DFT results

| compound | space group | functional | result |
|---|---|---|---|
| Sb | I4/mmm | MACE-MPA-0 (machine-learned potential) | cell volume (2 atoms) 54.17 Å³; volume per atom 27.09 Å³ |
| cubic metallic lead | #225 | PBEsol | conventional cell volume (4 atoms) 120.4 Å³; volume per atom 30.09 Å³ |
| triclinic Ag<sub>2</sub>K<sub>3</sub>HP<sub>4</sub>O<sub>14</sub> | #2 | r²SCAN | cell volume (Z = 1) 351.6 Å³; volume per atom 14.65 Å³ |
| Ca2TaO3 | Immm | PET-OMat-S (machine-learned potential) | unit-cell volume 149.2 Å³; number of atoms in the cell 12 |
| orthorhombic Al<sub>4</sub>PAs<sub>3</sub> | #25 | LDA | unit cell volume 174.1 Å³; number of formula units Z 1; volume per atom 21.76 Å³ |
| rhombohedral ZrHf<sub>2</sub>CN | #160 | PET-MAD-S 1.6 (machine-learned potential) | unit cell volume (hexagonal axes, Z = 3) 218.5 Å³ |
| orthorhombic perovskite potassium niobium oxide | - | rSCAN | unit cell volume 129.5 Å³; number of atoms in the cell 10 |
| rocksalt zirconium mononitride | #225 | LDA | cell volume V (Z = 4) 93.01 Å³ |
| monoclinic SbB<sub>3</sub>N<sub>4</sub> | #8 | PET-OMat-S (machine-learned potential) | unit-cell volume 162.0 Å³; number of formula units Z 2; volume per atom 10.13 Å³ |
| Ir5Ni | Pm | PET-OMat-S (machine-learned potential) | unit cell volume (6 atoms) 84.42 Å³ |
| orthorhombic Sn<sub>4</sub>Pb<sub>3</sub>Ce<sub>3</sub> | #65 | r²SCAN | unit cell volume (Z = 2) 574.6 Å³ |
| monoclinic Zn<sub>2</sub>HgCdMg<sub>2</sub>Te<sub>6</sub> | #3 | HSE06 | unit-cell volume 349.1 Å³; number of formula units Z 1; volume per atom 29.09 Å³ |
| trigonal Cd<sub>2</sub>MgTe<sub>3</sub> | #156 | PET-OMat-S (machine-learned potential) | conventional cell volume (Z = 1) 214.4 Å³ |
| tetragonal ordered Cd<sub>0.5</sub>Hg<sub>0.25</sub>Zn<sub>0.25</sub>Se | #82 | HSE06 | unit cell volume 440.9 Å³; number of atoms in the cell 16 |
| orthorhombic Ga<sub>2</sub>InSb<sub>3</sub> | #36 | r²SCAN | unit cell volume (Z = 4) 740.3 Å³; volume per atom 30.84 Å³ |
| AuCu2In | I-4m2 | r²SCAN | unit-cell volume 123.0 Å³; number of atoms in the cell 8; volume per atom 15.37 Å³ |